tetragonal HfZrCu (#107) by WC → N(E) within ~0.2 eV of EF 0.547 states/eV per atom, mean carrier speed at the Fermi energy 4.004 10⁵ m/s
Ruddlesden-Popper barium orthostannate, +4.5% [100] uniaxial strain by r²SCAN → lowest zone-centre optic mode frequency (negative when imaginary) 83.30 cm⁻¹, lattice thermal conductivity (κxx + κyy + κzz)/3 at 300 K 4.409 W m-1 K-1, lattice contribution to the thermal conductivity normal to the c axis at 300 K 4.619 W m-1 K-1, κL along the c axis at 300 K 3.990 W m-1 K-1, isotopically pure lattice thermal conductivity κ_pure at 300 K, averaged over x, y and z 4.426 W m-1 K-1
amorphous Hf0.7Y0.3OxNy (N/(N+O) = 0.4) by r2SCAN+rVV10 (remark: a learned potential made the glass; this method failed its lab check; its conductivities tend to be low) → κAF(100 K) 0.414 W m-1 K-1, κAF(150 K) 0.553 W m-1 K-1, κAF(200 K) 0.655 W m-1 K-1, κAF(250 K) 0.729 W m-1 K-1, κAF(400 K) 0.847 W m-1 K-1, κAF(500 K) 0.883 W m-1 K-1
I41/amd ZrSiO4 (100) on Pbam Ca2SnO4 (010) by r2SCAN+rVV10 → work of separation 2.37 J/m², smallest cross-interface atomic separation 2.13 Å, interface dipole potential step ΔV 2.68 eV
Cd(SH)2 (P-1) by HSE → calculated energy band gap 3.47 eV
amorphous Al42Hf36Y22 oxide by r2SCAN+rVV10 (remark: a learned potential made the glass; this method failed its lab check; its conductivities tend to be low) → κAF(600 K) 1.05 W m-1 K-1
rhombohedral ordered Sn0.1Ge0.3Si0.6 (#160), biaxially strained by +2.4% in the (0001) plane by r2SCAN0 → mean atomic volume 22.8 Å^3/atom
BiCdS2Br (C2/m), Bi on Cd's site, site 2c at 0 0 0.5 by r2SCAN with HSE06 band edges (remark: further charges may be stable) → E(+/0) - E_VBM 2.57 eV, E_CBM - E(+/0) 0.01 eV